Calculated properties

| Compound | Space group | Case | Method | Result |
|---|---|---|---|---|
| Y$_2$CN$_2$O$_2$ | P6$_3$/mmc | [0001] axis strained by +2.25%, remaining dimensions unchanged | HSE06+BSE | binding energy of the lowest direct exciton 0.747 eV; refractive index at 589 nm with excitons 2.049 |
| RbPuSiS$_4$ | P-1 | - | r2SCAN+rVV10 shifted to the HSE06 gap | refractive index at 589 nm (at 26° from c) 2.08; refractive index at 589 nm (at 18° from b) 2.16; refractive index at 589 nm (at 12° from a) 2.20 |